Simulation summary

Q: What does r2SCAN with HSE06 band edges give for Si vacancy in Bi2Si3O9 in P63/m (in the growth that favours it most)?
A: The defect formation energy E^f for a mid-gap Fermi level is 4.47 eV.

Task: estimate the r2SCAN+rVV10 with HSE06 band edges result for a Li-on-Mg substitution (LiMg) in ordered Mg₀.₈Zn₀.₂Se in R3m, No. 160 (site 3a at 0 0 0.2, in the growth that favours it most) (remark: further charges may be stable).
Answer: defect formation energy E^f for a mid-gap Fermi level 0.26 eV

Task: estimate the rev-vdW-DF2 result for a Sb-on-Sn substitution (SbSn) (4-fold site) in MgIr₂Sn₂ in P2/c, No. 13 (1 in 12).
Answer: D(E) averaged from about 0.4 eV below to about 0.4 eV above EF 0.416 states/eV per atom

Q: What does r2SCAN+U give for La₂NiInO₆ in P2₁/c, No. 14?
A: The energy above the hull (EAH) is 52 meV per atom and the density ρ is 7.08 g/cm3.

Q: What does r2SCAN+rVV10 give for orthorhombic BaB₂Se₆ (001)/trigonal BeF₂ (10-11)?
A: The separation work is 0.426 J m-2, the shortest nearest-neighbor distance across the interface is 2.31 angstrom and the interface dipole is -0.0769 eV.

Q: What does DFT-r2SCAN give for MgGeN₂O₈ in C2/m, No. 12 (remark: without LO-TO splitting)?
A: The highest-frequency Γ mode without LO–TO splitting is 1328 cm-1.

Q: What does DFT-r2SCAN give for Fe₃CoSi₈ in C2/m, No. 12?
A: The enthalpy of formation is -0.27 eV per atom.

Q: What does DFT-r2SCAN give for Ti3VPd12 in P4/mmm?
A: The Ti 3d contribution to N(EF) in states per eV per Ti atom is 0.27, the V 3d contribution to N(EF) in states per eV per V atom is 0.94 and the Pd 4d contribution to N(EF) in states per eV per Pd atom is 0.054.

Q: What does DFT-r2SCAN give for ordered In₀.₇₅Al₀.₂₅ in R-3m, No. 166 (remark: elastically unstable)?
A: The density ρ is 6.44 g/cm3.

Task: estimate the DFT-r2SCAN result for Sr₃ZnRu₂O₉ in P-3m1, No. 164.
Answer: NN Ru–O separation 1.89 angstrom, NN Zn–O separation 2.04 angstrom and NN Sr–O separation 2.77 angstrom

Q: What does r2SCAN+D4 give for Si₂N₂O in Cmc2₁, No. 36 (+1.2% shear strain between [100] and [001])?
A: The calculated Eg is 5.60 eV.

Q: What does DFT-r2SCAN give for the (001) surface of RbLaF4 in Pnma (ending in Rb over F, from the bulk band edges)?
A: The surface IP is 6.79 eV.

Q: What does r2SCAN + spin-orbit coupling give for conduction electrons in Al₅P₃S₃ in Pmm2, No. 25?
A: The thermoelectric power (TEP) at 900 K with doping of 1e+18 per cubic centimetre is -622 μV K⁻¹, the thermoelectric power (TEP) at 900 K with doping of 1e+19 per cubic centimetre is -424 μV K⁻¹, the thermoelectric power (TEP) at 900 K with doping of 1e+20 per cubic centimetre is -236 μV K⁻¹ and the thermoelectric power (TEP) at 900 K with doping of 1e+21 per cubic centimetre is -84 μV K⁻¹.

Q: What does DFT-r2SCAN give for a configurationally random alloy of RuSc₀.₇₆₇Al₀.₂₃₃ in Pm-3m, No. 221?
A: The enthalpy of formation is -0.58 eV per atom.

Task: estimate the r2SCAN+rVV10 result for P-3m1 Sb2Te(0001) on P42/nmc ZrO2(101).
Answer: shortest nearest-neighbor distance across the interface 2.90 angstrom and interface dipole -0.108 eV

Task: estimate the a learned potential result for a-Si₀.₅₈Sc₀.₁₉Y₀.₁₇Ti₀.₀₆O₁.₈₂.
Answer: density ρ 3.067 g/cm3, atomic density 72.403 atoms/nm³ and average cation coordination number 4.787